Calculated properties

* BaAlBO4 in Cm, Ni on Al's site: r2SCAN, against HSE06's band edges defect's donor level, below the conduction-band bottom 5.19 eV
* B-type dysprosia, fluorine in an interstitial position: r2SCAN, against HSE06's band edges (remark: 4f levels left out) defect's donor level, below the conduction-band bottom 4.52 eV, defect's acceptor level, above the valence-band top 1.04 eV, defect's deepest level, from the nearer band edge 1.04 eV